Calculated properties

Within HSE06, the point defect V<sub>S</sub> in BaLaAuSeS<sub>2</sub> (Cmcm, No. 63) (remark: further charges may be stable) is found to have a (+2/0) charge transition level above the VBM of 0.84 eV and a (+2/0) charge transition level below the CBM of 1.59 eV. karelianite (V<sub>2</sub>O<sub>3</sub>) (-2% biaxial strain in the (11-20) plane) was studied in PBEsol, where its lowest optical-branch frequency at the BZ center (negative for an imaginary mode) equals 214.7 cm^-1.